[r²SCAN] TiVW [P4/nmm, tetragonal]: total magnetic moment = 0.00 μB per formula unit